First-principles data

K4CuBr5 [R3m] / PBEsol / unit cell volume (hexagonal axes): 1211 Å³ / number of atoms in the cell: 30 / volume per atom: 40.36 Å³